indium aluminum nitride InAlN2 [R3m, rhombohedral], biaxially strained by +3% in the (0001) plane / DFT (PBEsol) / calculated smallest direct gap: 0.826 eV [measured: Al0.5In0.5N (alloy, wurtzite, P63mc): optical gap 2.56 eV (film, sputtered on sapphire, degenerate n-type 10^20-10^21 cm-3, Burstein-Moss shifted)]